First-principles data

Fe8Co2Ga (space group C2/m) was studied in r2SCAN, where its unit cell volume (22 atoms) equals 258.5 Å³ and its volume per atom equals 11.75 Å³.

GdOF (space group #189) was studied in r2SCAN, where its unit-cell volume (Z = 3) equals 114.0 Å³.

AuCuGe (space group #63) was studied in r2SCAN, where its unit-cell volume equals 187.2 Å³, its number of formula units Z equals 4 and its volume per atom equals 15.60 Å³.

Ag5Al4 (space group P-1) was studied in r2SCAN, where its cell volume equals 147.7 Å³ and its number of atoms in the cell equals 9.

Within HSE12s, ordered Ta0.5Nb0.5Zn3 (space group #123) is found to have a unit cell volume of 121.4 Å³, a number of atoms in the cell of 8 and a volume per atom of 15.18 Å³.

Within r2SCAN, Tl3Pu2 (space group #139) is found to have a cell volume (10 atoms) of 279.2 Å³ and a volume per atom of 27.92 Å³.

ordered Sn0.5Ge0.25Si0.25 (space group #6) was studied in r2SCAN, where its cell volume V equals 222.7 Å³, its number of atoms in the cell equals 8 and its volume per atom equals 27.84 Å³.

BaMnPbSb (space group Imm2) was studied in PBE, where its conventional cell volume equals 509.1 Å³, its number of atoms in the cell equals 16 and its volume per atom equals 31.82 Å³.

Fe7Te2I10 (space group #12) was studied in r2SCAN+U+rVV10, where its unit cell volume (38 atoms) equals 1316 Å³ and its volume per atom equals 34.63 Å³.

Within r2SCAN, VFe8 (space group I4/mmm) (remark: doubtful) is found to have a conventional cell volume of 211.9 Å³ and a number of formula units Z of 2.

SnZrLi8O8 (space group #38) was studied in PBEsol, where its conventional cell volume (36 atoms) equals 379.4 Å³.

WTaCN (space group #25) was studied in r2SCAN, where its unit cell volume (Z = 1) equals 42.44 Å³.